Simulation summary

[r2SCAN+rVV10] PbU2Se5 (P21/c, No. 14): mean Bader charge (Pb) = 1.03 e, mean Bader charge (U) = 1.98 e, mean Bader charge (Se) = -1.00 e
[r2SCAN] CsTc(PO4)2 (R-3, No. 148): mean Bader charge (Cs) = 0.92 e, mean Bader charge (Tc) = 2.49 e, mean Bader charge (P) = 3.87 e, mean Bader charge (O) = -1.39 e
[r2SCAN] ordered Mg0.75Zn0.25In3 (P4/mmm, No. 123): mean Bader charge (Mg) = 1.44 e, mean Bader charge (Zn) = -0.06 e, mean Bader charge (In) = -0.35 e
[r2SCAN+U] Cs4CaNp3O12 (Im-3m): mean Bader charge (Cs) = 0.84 e, mean Bader charge (Ca) = 1.66 e, mean Bader charge (Np) = 2.81 e, mean Bader charge (O) = -1.12 e